compound	space group	functional	remark	result
Zn4TeCl6	P63mc	r²SCAN+rVV10	-	total magnetic moment 0.00 μB/formula unit
Cu1 Si2	P-3m1	r2SCAN meta-GGA	-	total spin moment per formula unit 0.00 μB
F8 Th1 Ti1	Amm2	r²SCAN+rVV10	-	total spin moment 0.00 μB per formula unit
As1 Mn1 Ru2	Fm-3m	HISS	other calculations of this phase find no net moment	net magnetisation per formula unit 4.12 μB
Ir1 S4	C2/m	r2SCAN meta-GGA	-	total magnetic moment 0.00 μB/formula unit
UPtSn	P-62m	DFT (PBEsol)	other calculations of this phase find no net moment	magnetic moment 2.65 μB/formula unit
Ag1 Cs1 F6 Ti1 Tl1	F-43m	r2SCAN meta-GGA	another spin order may be lower	magnetic moment 0.99 μB/formula unit
B1 Ce3 Pb1	Pm-3m	r2SCAN meta-GGA	-	magnetic moment per formula unit 2.97 μB